DFT results

Calculations on C$_{15}$H$_{12}$N$_{2}$O$_{2}$ (#4) with r²SCAN+rVV10 yield a mean electron effective mass of 14.00 electron masses.
With r2SCAN, we obtain for Mg$_{2}$Pd (#140) (remark: metallic, and in good metals electrons carry most of the heat) an electronic thermal conductivity by Wiedemann Franz at 300 K of 81 W/(m K), a bulk over shear modulus of 2.14, a longitudinal sound speed of 4.87 km/s, a transverse sound speed of 2.62 km/s, a mean sound speed of 2.92 km/s, a Debye temperature of 327 K and a minimum lattice thermal conductivity of 0.80 W/(m K).
With r²SCAN+rVV10, we obtain for Ac2MgSiN4 (P21/m) a net magnetic moment of 0.00 μB per atom.
With HSE06+SOC, we obtain for electrons as charge carriers in Be$_{2}$(BO$_{3}$)(OH)·H$_{2}$O (#1) a Seebeck coefficient at 300 K (doping 1e+18 per cm³) of -414 μV/K, a Seebeck coefficient at 300 K (doping 1e+19 per cm³) of -223 μV/K and a Seebeck coefficient at 300 K (doping 1e+20 per cm³) of -74 μV/K.
With r2SCAN, we obtain for Cu$_{2}$ZnSiTe$_{2}$Se$_{2}$ (#5) an electron Frohlich coupling of 0.140, an electron polaron binding of 3.8 meV, an electron polaron mass of 0.12 m_e, a hole Frohlich coupling of 0.308, a hole polaron binding of 8.4 meV and a hole polaron mass of 0.60 m_e.
With AM05, we obtain for CsK$_{2}$Cl$_{3}$ (#164) a volume of 35.6 Å³ per atom.
With r²SCAN+rVV10, we obtain for SrCaAgBi (F-43m) a mean phonon frequency (Sr) of 105 cm-1, a mean phonon frequency (Ca) of 135 cm-1, a mean phonon frequency (Ag) of 52 cm-1 and a mean phonon frequency (Bi) of 66 cm-1.
With r²SCAN with HSE06's shift, we obtain for amorphous Hf$_{0.56}$Ta$_{0.23}$Y$_{0.21}$O$_{2.01}$ (remark: a learned potential made the glass) a calculated Tauc gap of 5.064 eV and a refractive index at 633 nm of 2.070.